Simulation summary

orthorhombic MnIn2PuO8 [Cmmm, #65] was studied in DFT-r2SCAN, where its energy above hull equals 99 meV/atom, its cohesive energy equals 4.91 eV/atom, its density equals 7.40 g/cm³ and its formation energy with spin-orbit coupling equals -2.118 eV/atom. cubic In7IrVO8 [F-43m, #216] was studied in DFT-r2SCAN, where its energy above hull equals 0.0 meV/atom, its cohesive energy equals 4.66 eV/atom, its density equals 7.38 g/cm³ and its formation energy with spin-orbit coupling equals -1.634 eV/atom. Within r2SCAN+rVV10, tetragonal K2CdZr(C2O4)4·8H2O [I-4, #82] is found to have an energy above hull of 36 meV/atom, a cohesive energy of 4.78 eV/atom and a density of 2.38 g/cm³. Within r2SCAN+rVV10, trigonal TlAgBaCl6 [P312, #149] is found to have an energy above hull of 51 meV/atom, a cohesive energy of 3.26 eV/atom, a density of 4.12 g/cm³ and a formation energy with spin-orbit coupling of -1.517 eV/atom. Within DFT-r2SCAN, monoclinic LiTaAs2O6 [C2, #5] is found to have an energy above hull of 75 meV/atom, a cohesive energy of 5.26 eV/atom, a density of 5.23 g/cm³ and a formation energy with spin-orbit coupling of -2.028 eV/atom. LiAg3HfS4 [P-43m] was studied in DFT-r2SCAN, where its energy above hull equals 98 meV/atom, its cohesive energy equals 4.00 eV/atom, its density equals 4.88 g/cm³ and its formation energy with spin-orbit coupling equals -0.843 eV/atom. Within r2SCAN+rVV10, C11H16O2 [P21] is found to have an energy above hull of 122 meV/atom, a cohesive energy of 4.64 eV/atom and a density of 1.28 g/cm³. Within r2SCAN+rVV10, monoclinic KTl2BSe3 [P2_1/m, #11] is found to have an energy above hull of 9 meV/atom, a cohesive energy of 3.48 eV/atom, a density of 6.02 g/cm³ and a formation energy with spin-orbit coupling of -0.578 eV/atom.